- monoclinic SnAuPd4 [No. 12]: r²SCAN unit cell volume (Z = 2) 193.1 Å³